crystal, symmetry, system, experiment, functional, remark, result
Cr2Ti2O7, C2/m, -, -, r2SCAN+U shifted to the HSE06 gap, -, threshold energy for direct absorption of 1 per micrometer 4.08 eV; calculated optical absorption onset relative to Eg 0.27 eV; threshold energy for direct absorption of 10 per micrometer 4.28 eV; coefficient of direct absorption for 589 nm light 0.00 per μm; limiting efficiency of a 0.5-micrometre-thick solar cell based on the direct absorption spectrum 0.0 %
Zn2Ge2AsP3, "C2, no. 5", Fe atom occupying a Zn lattice site (Fe_Zn), -, r2SCAN with HSE06 band edges, -, "spectral width of the emission at T = 300 K (h⁺ capture, initial q = -1) 0.21 eV"
AlxGa1−xAs (x = 0.25)/GaAs interface on GaAs0.4375P0.5625(001), -, -, "the interface of Al0.25Ga0.75As with GaAs: valence band offset 90 meV (GaAs's edge is the higher, superlattice, extrapolated to zero pressure, low temperature, photoluminescence under pressure); the interface of GaAs with Al0.25Ga0.75As: conduction band offset 0.2 eV (in size, approximate composition)", HSE06 with spin–orbit coupling, -, conduction band lineup (GaAs measured from Al0.25Ga0.75As) -0.151 eV; valence band lineup (Al0.25Ga0.75As measured from GaAs) -0.152 eV; calculated bandgap of Al0.25Ga0.75As 1.720 eV; calculated bandgap of GaAs 1.417 eV
tistarite (titanium(III) oxide), -, "Al atom occupying a Ti lattice site (Al_Ti), site fraction 1/16", -, r2SCAN, -, DOS near EF (about ±0.4 eV) 0.452 states/eV per atom
BaPd2P2, "P4/mmm, no. 123", -, -, r2SCAN, -, absorption cross section per unit volume of a small sphere in water from 400 to 700 nm 22 μm²/μm³; absorption cross section per unit volume of a small sphere in water from 700 to 1350 nm 14 μm²/μm³
Sb8Se3, "R-3m, no. 166", -, -, r2SCAN+D4, -, spectral bandwidth of optical hyperbolicity 0.00 eV; CIELAB chroma 3; perceptual lightness L* 84; a* value -2; CIELAB b* -1; planar-surface αs 42 %
MnFe2ZnN, "P4/mmm, no. 123", -, -, r2SCAN+rVV10, -, calculated bandgap energy 0.00 eV
MnCo2Sn, "Fm-3m, no. 225", +2.25% shear deformation between [110] and [001], -, PET-OMat-S (machine-learned potential), without LO-TO splitting, highest optical phonon frequency at Γ 251 cm⁻¹